First-principles data

According to r2SCAN, SrMg2V2O8 (I41cd) has an rms thermal displacement of O atoms parallel to c at 298 K of 0.092 angstrom and an rms vibrational amplitude of oxygen in a direction perpendicular to c at 298 K of 0.091 angstrom. According to r2SCAN, orthorhombic Mg2(PO4)(OH) (Pnma) has a Mg a-axis RMS displacement at 298 K of 0.074 angstrom, a u_rms(Mg) along b at 298 K of 0.073 angstrom, an rms thermal displacement of Mg atoms parallel to c at 298 K of 0.082 angstrom, a H a-axis RMS displacement at 298 K of 0.125 angstrom, a u_rms(H) along b at 298 K of 0.222 angstrom and an rms thermal displacement of H atoms parallel to c at 298 K of 0.141 angstrom. At the r2SCAN level, rhombohedral LaInPO (R-3m) shows an rms thermal displacement of La atoms parallel to c at 298 K of 0.075 angstrom, an rms vibrational amplitude of lanthanum in a direction perpendicular to c at 298 K of 0.071 angstrom, an rms thermal displacement of In atoms parallel to c at 298 K of 0.086 angstrom, an rms vibrational amplitude of indium in a direction perpendicular to c at 298 K of 0.094 angstrom, an rms thermal displacement of P atoms parallel to c at 298 K of 0.087 angstrom and an rms vibrational amplitude of phosphorus in a direction perpendicular to c at 298 K of 0.081 angstrom. According to r²SCAN+U, Mg14CoVO16 (Pmmm) has a Mg a-axis RMS displacement at 298 K of 0.064 angstrom, a u_rms(Mg) along b at 298 K of 0.063 angstrom, an rms thermal displacement of Mg atoms parallel to c at 298 K of 0.064 angstrom, a Co a-axis RMS displacement at 298 K of 0.059 angstrom, a u_rms(Co) along b at 298 K of 0.061 angstrom and an rms thermal displacement of Co atoms parallel to c at 298 K of 0.059 angstrom. According to r2SCAN, monoclinic MgP4 (P2_1/c) has a Mg a-axis RMS displacement at 298 K of 0.116 angstrom, a u_rms(Mg) along b at 298 K of 0.118 angstrom, an rms thermal displacement of Mg atoms parallel to c at 298 K of 0.095 angstrom, a P a-axis RMS displacement at 298 K of 0.086 angstrom, a u_rms(P) along b at 298 K of 0.084 angstrom and an rms thermal displacement of P atoms parallel to c at 298 K of 0.081 angstrom. According to r2SCAN, trigonal MgZrTeO6 (P-31c) has an rms thermal displacement of O atoms parallel to c at 298 K of 0.081 angstrom and an rms vibrational amplitude of oxygen in a direction perpendicular to c at 298 K of 0.079 angstrom. According to r2SCAN, Ca2HfO4 (Pbca) has a Ca a-axis RMS displacement at 298 K of 0.086 angstrom, a u_rms(Ca) along b at 298 K of 0.087 angstrom, an rms thermal displacement of Ca atoms parallel to c at 298 K of 0.074 angstrom, a Hf a-axis RMS displacement at 298 K of 0.059 angstrom, a u_rms(Hf) along b at 298 K of 0.058 angstrom and an rms thermal displacement of Hf atoms parallel to c at 298 K of 0.066 angstrom. At the r²SCAN+rVV10 level, monoclinic Al2GeBr8 (C2/m) shows an Al a-axis RMS displacement at 298 K of 0.162 angstrom, a u_rms(Al) along b at 298 K of 0.197 angstrom, an rms thermal displacement of Al atoms parallel to c at 298 K of 0.150 angstrom, a Ge a-axis RMS displacement at 298 K of 0.165 angstrom, a u_rms(Ge) along b at 298 K of 0.220 angstrom and an rms thermal displacement of Ge atoms parallel to c at 298 K of 0.158 angstrom. According to r²SCAN+rVV10, orthorhombic BaCaZnSb2 (Cmc2_1) has a Ba a-axis RMS displacement at 298 K of 0.105 angstrom, a u_rms(Ba) along b at 298 K of 0.102 angstrom, an rms thermal displacement of Ba atoms parallel to c at 298 K of 0.138 angstrom, a Ca a-axis RMS displacement at 298 K of 0.101 angstrom, a u_rms(Ca) along b at 298 K of 0.118 angstrom and an rms thermal displacement of Ca atoms parallel to c at 298 K of 0.098 angstrom. At the r2SCAN level, trigonal YCuZnP2 (P3m1) shows an rms thermal displacement of Y atoms parallel to c at 298 K of 0.078 angstrom, an rms vibrational amplitude of yttrium in a direction perpendicular to c at 298 K of 0.075 angstrom, an rms thermal displacement of Cu atoms parallel to c at 298 K of 0.114 angstrom, an rms vibrational amplitude of copper in a direction perpendicular to c at 298 K of 0.101 angstrom, an rms thermal displacement of Zn atoms parallel to c at 298 K of 0.090 angstrom and an rms vibrational amplitude of zinc in a direction perpendicular to c at 298 K of 0.096 angstrom. According to r²SCAN+rVV10, tetragonal Tl2PdCl4 (P4/mmm) has an rms thermal displacement of Tl atoms parallel to c at 298 K of 0.161 angstrom, an rms vibrational amplitude of thallium in a direction perpendicular to c at 298 K of 0.179 angstrom, an rms thermal displacement of Pd atoms parallel to c at 298 K of 0.150 angstrom, an rms vibrational amplitude of palladium in a direction perpendicular to c at 298 K of 0.134 angstrom, an rms thermal displacement of Cl atoms parallel to c at 298 K of 0.188 angstrom and an rms vibrational amplitude of chlorine in a direction perpendicular to c at 298 K of 0.146 angstrom. According to r2SCAN, Li4(OH)3Cl (P21/m) has a H a-axis RMS displacement at 298 K of 0.195 angstrom, a u_rms(H) along b at 298 K of 0.205 angstrom, an rms thermal displacement of H atoms parallel to c at 298 K of 0.191 angstrom, a Cl a-axis RMS displacement at 298 K of 0.155 angstrom, a u_rms(Cl) along b at 298 K of 0.141 angstrom and an rms thermal displacement of Cl atoms parallel to c at 298 K of 0.129 angstrom. According to r2SCAN, danburite (CaSi2B2O8) has a B a-axis RMS displacement at 298 K of 0.067 angstrom, a u_rms(B) along b at 298 K of 0.067 angstrom, an rms thermal displacement of B atoms parallel to c at 298 K of 0.067 angstrom, an O a-axis RMS displacement at 298 K of 0.080 angstrom, a u_rms(O) along b at 298 K of 0.078 angstrom and an rms thermal displacement of O atoms parallel to c at 298 K of 0.079 angstrom. According to r²SCAN+U, CoSi(BO3)2 (R-3) has an rms thermal displacement of Co atoms parallel to c at 298 K of 0.068 angstrom, an rms vibrational amplitude of cobalt in a direction perpendicular to c at 298 K of 0.062 angstrom, an rms thermal displacement of Si atoms parallel to c at 298 K of 0.057 angstrom, an rms vibrational amplitude of silicon in a direction perpendicular to c at 298 K of 0.050 angstrom, an rms thermal displacement of B atoms parallel to c at 298 K of 0.069 angstrom and an rms vibrational amplitude of boron in a direction perpendicular to c at 298 K of 0.056 angstrom. At the r²SCAN+rVV10 level, orthorhombic Sr2ZnAs2 (Cmc2_1) shows a Sr a-axis RMS displacement at 298 K of 0.096 angstrom, a u_rms(Sr) along b at 298 K of 0.105 angstrom, an rms thermal displacement of Sr atoms parallel to c at 298 K of 0.109 angstrom, a Zn a-axis RMS displacement at 298 K of 0.094 angstrom, a u_rms(Zn) along b at 298 K of 0.121 angstrom and an rms thermal displacement of Zn atoms parallel to c at 298 K of 0.130 angstrom.